First-principles data

A Bi-for-Ge substitution (site 3 of 3) in Ca5Ge3O11 in P-1 (1 in 6) was studied in HSE06, where its unit cell dimension a equals 6.992 Å, its b-axis lattice constant equals 7.071 Å, its c-axis lattice parameter equals 11.05 Å, its average of the 4 shortest interatomic distances from the doping site equals 2.103 Å and its relative variation of the volume per atom equals 1.408 %. Ca3Mg2Au3 in P-31m was studied in r2SCAN, where its unit cell dimension a equals 8.583 Å and its c-axis lattice parameter equals 5.988 Å.